Calculated properties

Bi2ZnTiO6 (space group Cm), holes | r2SCAN with spin–orbit coupling | (S²σ/τ)_max at T = 300 K 6.1 ×10¹⁰ W/(m K² s) | (S²σ/τ)_max at T = 600 K 12 ×10¹⁰ W/(m K² s) | (S²σ/τ)_max at T = 900 K 17 ×10¹⁰ W/(m K² s)
KMnSb (space group P4/nmm, No. 129) | PBEsol+U+SOC | magnetization M 0.0 μB per atom
film of SiO$_2$(100) (P4$_1$2$_1$2) on cubic BAs(110) | r2SCAN+rVV10 | shortest interatomic distance across the interface 1.42 Å
Zr$_5$FeRu$_4$ (space group P4/mmm, No. 123) | r2SCAN | E$_{form}$ -0.6 eV atom⁻¹
Ba$_3$(BO$_3$)$_2$(10$\bar{1}$1) slab (space group R$\bar{3}$c, No. 167), outermost layer O, subsurface BaBO | r2SCAN | offset of occupied surface levels above the VB edge 0.44 eV | directionally averaged tensile surface stress -1.0 N/m
Ca$_2$Rh$_3$Mg (space group R$\bar{3}$m, No. 166) | r2SCAN | lattice parameter a 5.524 Å | c-axis length 12.61 Å | theoretical density 6.178 g/cm3 | mean nearest-neighbour distance 2.787 Å | average distance between Ca and its 16 nearest neighbours 3.201 Å
Ag$_2$B (space group Fm$\bar{3}$m, No. 225) | LDA | density of states within about 0.4 eV of the Fermi energy 0.409 states/eV per atom
NaAg$_3$HfS$_4$ (space group Ima2, No. 46) | HSE06 | theoretical band-gap energy 2.4 eV